Simulation summary

- YHf2N3 (P-3m1), compare: mixture: RPBE against the same mixture relaxed again E_RPBE(compound) − E_RPBE(competing-phase mixture) 11 meV/atom
- La3Ge2Si2 (C2/m), compare: mixture: RPBE against the same mixture relaxed again E_RPBE(compound) − E_RPBE(competing-phase mixture) 2 meV/atom